[r²SCAN] Li₂BiIO₅ [P3]: conventional cell volume (Z = 3) = 386.9 Å³
[SevenNet-0 (machine-learned potential)] TiNbGeSi₃ [C2]: unit cell volume = 180.1 Å³, number of formula units Z = 2
[PET-MAD-S 1.6 (machine-learned potential)] ZrTiGe₄ [Amm2]: unit cell volume = 205.7 Å³, number of formula units Z = 2
[HSE06] Co₂NiSi₆ [P3̄m1]: conventional cell volume = 112.5 Å³, number of atoms in the cell = 9
[PBEsol] Al₄NP₂As [Cm]: unit cell volume = 286.4 Å³, number of formula units Z = 2
[r²SCAN] Ca₃ScAs₃ [R3c]: volume of the unit cell (hexagonal axes) = 1000 Å³, number of formula units Z = 6
[PET-OMat-S (machine-learned potential)] Na₄ZnP₂ [R3̄m]: unit cell volume (hexagonal axes) = 530.8 Å³, number of atoms in the cell = 21
[PBEsol] SnSiO₄ [Pnc2]: unit cell volume = 117.4 Å³, number of formula units Z = 2, volume per atom = 9.781 Å³
[PBEsol] TiNbCN [P4/mmm]: volume of the conventional unit cell = 40.92 Å³, number of formula units Z = 1
[N12] ordered Sr₀.₅Ca₀.₅ScNO [Pm]: unit cell volume = 129.9 Å³, number of atoms in the cell = 8
[HSE06] Ti₃V₃Ir₂ [R32]: unit cell volume (hexagonal axes, Z = 3) = 342.5 Å³
[PBEsol] SrAgSi [I4̄m2]: volume of the unit cell = 291.1 Å³, number of formula units Z = 4
[PBE] Zr₃Cr₂Ga₆ [Pmmn]: unit cell volume (Z = 2) = 366.3 Å³, volume per atom = 16.65 Å³
[PET-OMat-S (machine-learned potential)] LiMnPO₄ (lithium manganese(II) phosphate) [I4̄]: unit cell volume (14 atoms) = 182.2 Å³, volume per atom = 13.01 Å³
[LDA] Ni₂PdIn₃ [Cmmm]: cell volume V = 207.9 Å³, number of atoms in the cell = 12
[r²SCAN] KLiZn2P2 [P-3m1]: cell volume (6 atoms) = 117.9 Å³
[HSE06] LuPaO₄ [P4/mmm]: unit cell volume (Z = 1) = 74.76 Å³, volume per atom = 12.46 Å³
[r²SCAN+rVV10] Rb₂CuSbCl₆ [Fm3̄m]: volume of the conventional unit cell (40 atoms) = 1066 Å³
[PBEsol] VH₄O₂Cl₂ [C2/m] (remark: not the ground state): unit cell volume = 222.0 Å³, number of formula units Z = 2, volume per atom = 12.33 Å³
[r²SCAN+rVV10] CsCuSiS₃ [P2₁]: volume of the unit cell = 312.4 Å³, number of atoms in the cell = 12, volume per atom = 26.03 Å³
[r²SCAN+D3(BJ)] ZrSn₃Se₂S₆ [C2/m]: volume of the unit cell (24 atoms) = 572.2 Å³, volume per atom = 23.84 Å³
[HISS+SOC] AlAsO₄ (aluminum orthoarsenate) [P2₁]: cell volume = 205.7 Å³, number of atoms in the cell = 12
[PET-OMat-S (machine-learned potential)] In₄N₂PSb [P3m1]: volume of the conventional unit cell = 181.4 Å³, number of formula units Z = 1
[PBEsol] B₂NP [R3m]: cell volume V (hexagonal axes) = 104.6 Å³, number of formula units Z = 3, volume per atom = 8.718 Å³
[PBE] ZrMoP [P6̄2m]: unit cell volume (Z = 3) = 144.4 Å³, volume per atom = 16.04 Å³
[HSEsol] Cs2GeTe4 [P21/c]: unit-cell volume (Z = 4) = 1194 Å³
[r²SCAN+rVV10] RbInTe₂ [I4/mcm]: conventional cell volume (Z = 4) = 577.8 Å³
[PBEsol] Ti3SiCN3 [P4mm]: unit cell volume = 73.04 Å³, number of formula units Z = 1
[PBE0] AgZn₇Hf₈F₄₈ [P1̄]: cell volume (Z = 1) = 1041 Å³
[PBE] Ba₃TiNb₂O₉ [P3̄m1]: cell volume (Z = 1) = 206.7 Å³, volume per atom = 13.78 Å³
[PBEsol] BeHg₆Te₇ [R3]: cell volume (hexagonal axes, 42 atoms) = 1358 Å³
[r²SCAN] BeMg₂Zn₂SeTe₄ [Cm]: cell volume = 1121 Å³, number of formula units Z = 4, volume per atom = 28.02 Å³